Computed values

compound  space group  functional  result
MgHg3Te4  No. 156  r2SCAN  unit-cell volume 280.9 Å³; number of formula units Z 1
fluorite-type CoSi2  -  PBE  cell volume 153.7 Å³; number of formula units Z 4
BeSiB2As4  No. 82  HSE06  volume of the unit cell 256.8 Å³; number of atoms in the cell 16
CuZn3O3  No. 18  r2SCAN  cell volume 656.3 Å³; number of atoms in the cell 56
Zr3VC3N  No. 160  r2SCAN  unit-cell volume (hexagonal axes, 24 atoms) 282.4 Å³
GaP  No. 166  MACE-MPA-0 (machine-learned potential)  unit cell volume (hexagonal axes) 247.8 Å³; number of formula units Z 6; volume per atom 20.65 Å³
Hf3TiN3  R3m  HSE06  volume of the conventional unit cell (hexagonal axes) 263.9 Å³; number of atoms in the cell 21
NaPbCrF6  No. 163  r²SCAN+U  volume of the conventional unit cell 268.6 Å³; number of formula units Z 2